DFT results

formula; symmetry; theory; remark; result
IrCo₂; I4/mcm; revPBE; another spin order may be lower; magnetic moment per formula unit 3.88 μB
ZrNi₇; P6̄m2; AM05+SOC; another spin order may be lower; magnetic moment 1.23 μB per formula unit
Ba₂ZnO₂Te; P4/mmm; HSEsol; -; net moment per formula unit 0.00 μB
ScIn₂Mn₃O₉; P3̄c1; r2SCAN; -; net moment per formula unit 0.00 μB
CdCl2-type nickel chloride; -; AM05; it relaxed far from the starting structure; total spin moment 2.00 μB/formula unit
SiBrCl₂; C2/m; r2SCAN; -; magnetic moment 0.00 μB/formula unit
RuPdGe; P4/nmm; AM05; -; magnetic moment 0.31 μB per formula unit
2H-cuprous ferrite; -; r2SCAN+U; -; net moment 0.00 μB/formula unit
Li₂ReBr₆; P3̄1m; r2SCAN+rVV10; not the ground state; magnetic moment 3.00 μB/formula unit
PbCuF4; I4/mcm; r2SCAN+U; -; total spin moment 0.00 μB per formula unit
germanium ditelluride (GeTe₂); P3̄m1; r2SCAN+rVV10; -; magnetic moment 0.00 μB/formula unit
NaAu₃Al₄; P4/mmm; r2SCAN; -; net moment 0.00 μB/formula unit
CoAu₃AgCd₃; P4mm; WC; another spin order may be lower; net moment 1.40 μB per formula unit
Mn₂Co₅Pt; P4mm; PBEsol; another spin order may be lower; net moment per formula unit 15.20 μB
wulfenite (lead molybdate); I4₁/a; r2SCAN+rVV10; -; net moment 0.00 μB per formula unit
PdTe2; Pa-3; r2SCAN; -; total magnetic moment 0.00 μB/formula unit
half-Heusler DyPtSb; -; PBE; 4f moments left out; total spin moment 0.00 μB per formula unit
Sc₁₂HfAl₃; P4/mmm; r2SCAN; -; net magnetic moment per formula unit 2.93 μB
Mn₂CO; P6̄m2; MS2; another spin order may be lower; net moment per formula unit 6.19 μB
Pd₂Ni; Immm; WC; -; net magnetic moment per formula unit 1.47 μB
calcite-type aluminum orthoborate; -; r2SCAN+rVV10; -; net magnetic moment 0.00 μB per formula unit
Ba₂InReO₆; Fm3̄m; LDA; -; total spin moment per formula unit 2.00 μB
HfTaN₃; Pba2; r2SCAN; -; net moment per formula unit 0.00 μB
Cs₂MnAuCl₆; I4/mmm; r2SCAN+U; -; total spin moment 4.0 μB per formula unit